DFT results

With DFT (r2SCAN), we obtain for Y9Al3N2 (P-3m1, no. 164) an E_form of -0.8 eV per atom.

With DFT (PBEsol), we obtain for SnCd3SeTe3 (R3m, no. 160) an E_form of -0.3 eV per atom.